DFT results

- glassy Si0.61B0.32Zn0.07O1.77: r²SCAN+rVV10 (remark: a learned potential made the glass) vibrational entropy S_vib at room temperature 1.76 k_B per atom, ZPE 110 meV atom⁻¹
- glassy Ge0.11Si0.1As0.17Se0.62: r²SCAN+rVV10 (remark: a learned potential made the glass) vibrational entropy S_vib at room temperature 4.64 k_B per atom, ZPE 31.6 meV atom⁻¹
- amorphous Fe76P24: r2SCAN meta-GGA (remark: a learned potential made the glass) vibrational entropy S_vib at room temperature 3.33 k_B per atom, ZPE 41.0 meV atom⁻¹
- glassy Ti0.88Al0.12O1.94: r²SCAN+rVV10 (remark: a learned potential made the glass) vibrational entropy S_vib at room temperature 1.98 k_B per atom, ZPE 76.5 meV atom⁻¹
- amorphous Si78C13N9 at 2.483 g/cm³: r²SCAN+rVV10 (remark: a learned potential made the glass) vibrational entropy S_vib at room temperature 2.00 k_B per atom, ZPE 75.2 meV atom⁻¹
- glassy Ti0.57Nb0.43O2.215: r²SCAN+rVV10 (remark: a learned potential made the glass) vibrational entropy S_vib at room temperature 2.19 k_B per atom, ZPE 73.4 meV atom⁻¹
- melt-quenched amorphous Ta0.76Mo0.19Ni0.05: r2SCAN meta-GGA (remark: a learned potential made the glass; some cells are partly ordered) vibrational entropy S_vib at room temperature 4.68 k_B per atom, ZPE 24.8 meV atom⁻¹
- glassy Al0.5Si0.34B0.16O1.67: r²SCAN+rVV10 (remark: a learned potential made the glass) vibrational entropy S_vib at room temperature 1.65 k_B per atom, ZPE 102 meV atom⁻¹
- glassy Al0.54B0.46O1.5: r²SCAN+rVV10 (remark: a learned potential made the glass) vibrational entropy S_vib at room temperature 1.53 k_B per atom, ZPE 109 meV atom⁻¹
- glassy Si–B–C–H (64 at.% Si, 18 at.% B, 5 at.% C and 13 at.% H, ρ = 2.414 g/cm³): r²SCAN+rVV10 (remark: a learned potential made the glass) vibrational entropy S_vib at room temperature 1.92 k_B per atom, ZPE 95.2 meV atom⁻¹
- melt-quenched amorphous Co0.59Zr0.2Fe0.15B0.06: r2SCAN meta-GGA (remark: a learned potential made the glass) vibrational entropy S_vib at room temperature 3.68 k_B per atom, ZPE 36.6 meV atom⁻¹
- glassy HfAlOxNy (Hf:Al = 80:20, O:N = 50:50): r²SCAN+rVV10 (remark: a learned potential made the glass) vibrational entropy S_vib at room temperature 2.35 k_B per atom, ZPE 71.8 meV atom⁻¹
- glassy Zn0.6In0.24W0.16O1.44: r²SCAN+rVV10 (remark: a learned potential made the glass) vibrational entropy S_vib at room temperature 2.74 k_B per atom, ZPE 62.4 meV atom⁻¹
- amorphous Si90N10 at 2.528 g/cm³: r²SCAN+rVV10 (remark: a learned potential made the glass) vibrational entropy S_vib at room temperature 2.30 k_B per atom, ZPE 67.0 meV atom⁻¹
- glassy SiAlYOxNy (Si:Al:Y = 52:35:13, O:N = 85:15): r²SCAN+rVV10 (remark: a learned potential made the glass) vibrational entropy S_vib at room temperature 1.70 k_B per atom, ZPE 95.7 meV atom⁻¹
- glassy Ge0.5As0.17Se0.24S0.09: r²SCAN+rVV10 (remark: a learned potential made the glass) vibrational entropy S_vib at room temperature 4.47 k_B per atom, ZPE 29.7 meV atom⁻¹
- melt-quenched amorphous Zr0.61Si0.39: r2SCAN meta-GGA (remark: a learned potential made the glass) vibrational entropy S_vib at room temperature 3.58 k_B per atom, ZPE 38.1 meV atom⁻¹
- amorphous Si58Al30Zr12 oxynitride with 35% N: r²SCAN+rVV10 (remark: a learned potential made the glass) vibrational entropy S_vib at room temperature 1.56 k_B per atom, ZPE 98.6 meV atom⁻¹
- glassy HfAlOxNy (Hf:Al = 90:10, O:N = 50:50): r²SCAN+rVV10 (remark: a learned potential made the glass) vibrational entropy S_vib at room temperature 2.43 k_B per atom, ZPE 69.6 meV atom⁻¹
- glassy Te0.5As0.4Ge0.1: r²SCAN+rVV10 (remark: a learned potential made the glass) vibrational entropy S_vib at room temperature 5.41 k_B per atom, ZPE 22.4 meV atom⁻¹
- glassy As0.35Sb0.31Te0.13Se0.21: r²SCAN+rVV10 (remark: a learned potential made the glass) vibrational entropy S_vib at room temperature 5.32 k_B per atom, ZPE 22.5 meV atom⁻¹
- Fe67B15P18 metallic glass: r2SCAN meta-GGA (remark: a learned potential made the glass) vibrational entropy S_vib at room temperature 2.95 k_B per atom, ZPE 49.7 meV atom⁻¹
- glassy Hf0.5Si0.29La0.21O1.895: r²SCAN+rVV10 (remark: a learned potential made the glass) vibrational entropy S_vib at room temperature 2.36 k_B per atom, ZPE 75.1 meV atom⁻¹
- melt-quenched amorphous Ta0.63Zr0.37: r2SCAN meta-GGA (remark: a learned potential made the glass; some cells are partly ordered) vibrational entropy S_vib at room temperature 4.92 k_B per atom, ZPE 22.9 meV atom⁻¹
- glassy Ti0.53Nb0.37La0.1O2.135: r²SCAN+rVV10 (remark: a learned potential made the glass) vibrational entropy S_vib at room temperature 2.26 k_B per atom, ZPE 71.8 meV atom⁻¹
- amorphous Zr47Ti31Hf11Mg11 oxide: r²SCAN+rVV10 (remark: a learned potential made the glass) vibrational entropy S_vib at room temperature 2.18 k_B per atom, ZPE 70.8 meV atom⁻¹
- glassy Y2O3–Al2O3–SiO2 (24 mol% Y2O3, 21 mol% Al2O3, 55 mol% SiO2): r²SCAN+rVV10 (remark: a learned potential made the glass) vibrational entropy S_vib at room temperature 1.96 k_B per atom, ZPE 87.0 meV atom⁻¹
- glassy Si0.85B0.15 (ρ = 2.456 g/cm³): r²SCAN+rVV10 (remark: a learned potential made the glass) vibrational entropy S_vib at room temperature 2.33 k_B per atom, ZPE 65.3 meV atom⁻¹
- glassy Si0.77Zr0.23O2: r²SCAN+rVV10 (remark: a learned potential made the glass) vibrational entropy S_vib at room temperature 1.86 k_B per atom, ZPE 96.1 meV atom⁻¹
- amorphous Si59C41 at 2.474 g/cm³: r²SCAN+rVV10 (remark: a learned potential made the glass) vibrational entropy S_vib at room temperature 1.55 k_B per atom, ZPE 89.2 meV atom⁻¹
- melt-quenched amorphous Co0.78Nb0.15B0.07: r2SCAN meta-GGA (remark: a learned potential made the glass) vibrational entropy S_vib at room temperature 3.52 k_B per atom, ZPE 38.9 meV atom⁻¹
- glassy C–H (51 at.% C and 49 at.% H, ρ = 2.168 g/cm³): r²SCAN+rVV10 (remark: a learned potential made the glass; the glass is under strong stress) vibrational entropy S_vib at room temperature 0.446 k_B per atom, ZPE 251 meV atom⁻¹